Calculated properties

crystal & space group & theory & result \\
\hline
MgPd & No. 123 & r²SCAN & magnetic moment per formula unit 0.00 μB \\
CaMg$_2$Al$_{20}$ & No. 156 & r²SCAN & total spin moment 0.00 μB/formula unit \\
rutile VO$_2$ & No. 136 & HLE17 & net moment per formula unit 1.00 μB \\
Cs3La3Sb4 & I-43d & r2SCAN+rVV10 & total magnetic moment 0.00 μB per formula unit \\